DFT results

We ran r²SCAN+D3(BJ) on C₁₀H₂₂MgN₄O₁₆P₄ (P1̄) (at a pressure of 8 GPa) (remark: doubtful) and found that its mh* (harmonic average over directions) is 3.243 m_0. When Li₃MoO₃Cl₃ (R3) is calculated with WC (remark: doubtful), the mh* (harmonic average over directions) is 0.993 m_0. We ran mBEEF on K₂MgGeS₄ (I4̄2m) (remark: doubtful) and found that its mh* (harmonic average over directions) is 1.666 m_0. We ran LAK on Ag2MnWO6 (R3) and found that its mh* (harmonic average over directions) is 1.911 m_0 and its largest local spin magnetic moment μ_spin is 2.913 μ_B. We ran DFT (r2SCAN) on Cs₂ZnO₂ (I4/mmm) (remark: doubtful) and found that its mh* (harmonic average over directions) is 2.002 m_0. We ran rev-vdW-DF2 on HgB2C8N8 (P-3m1) (at 0.5 GPa) (remark: doubtful) and found that its mh* (harmonic average over directions) is 3.776 m_0. When NaK₃ZrSe₄ (P4̄3m) is calculated with WC (remark: doubtful), the mh* (harmonic average over directions) is 6.972 m_0. We ran WC on Rb₃K₂LiP₂ (R3̄m) (remark: doubtful) and found that its mh* (harmonic average over directions) is 1.532 m_0. When Ga3AlSe2S2 (P3m1) (+1.2% uniaxial strain along [1-100]) is calculated with r²SCAN+D3(BJ), the mh* (harmonic average over directions) is 0.453 m_0, the ΔE vs. the undeformed cell is 0.961 meV/atom and the uniaxial stress (+ tensile, − compressive) is 1.220 GPa. When CdSnO3 (R-3) (at 10 GPa) is calculated with hybrid DFT (HSE06) (remark: doubtful), the mh* (harmonic average over directions) is 2.451 m_0. When Mg2Cd2ZnTe5 (I-4m2) is calculated with DFT (r2SCAN), the mh* (harmonic average over directions) is 0.344 m_0. When NaLuPoTe (P3m1) (superlattice period 3 + 3) is calculated with DFT (r2SCAN), the mh* (harmonic average over directions) is 0.270 m_0. We ran DFT-PBEsol on CdZnSnO4 (Imma) (remark: doubtful) and found that its mh* (harmonic average over directions) is 1.871 m_0. We ran GLLB-SC on iridium pernitride (P2₁/c) (-1% [010] uniaxial strain) and found that its mh* (harmonic average over directions) is 0.386 m_0. When AuGeP (R3m) is calculated with DFT (r2SCAN), the mh* (harmonic average over directions) is 0.271 m_0. When tetragonal calcium titanate perovskite (+2.4% [100] uniaxial strain) is calculated with hybrid DFT (HSE06) (remark: doubtful), the mh* (harmonic average over directions) is 1.720 m_0.